lithium platinum hydride Li2PtH2 [Immm, no. 71] by r²SCAN => density of H s states at the Fermi level 0.004 per eV per atom of any kind
Li3PtH6 [P-3m1] by r²SCAN => density of H s states at the Fermi level 0.058 per eV per atom of any kind